DFT results

Compound; Symmetry; Theory; Calculated Kohn–Sham gap change on transformation to the half-Heusler phase [eV]; [V(half-Heusler) − V(initial)]/V(initial) [%]
LiScSn; P4/nmm; the relaxation of a second structure type (r2SCAN); 0.87; 17.7